Compound; Symmetry; Method; Wavelength (dip in reflectance) [nm]; Reflectance (dip in reflectance) [%]
Zr4Cu2C; Fd-3m; r²SCAN; 530; 41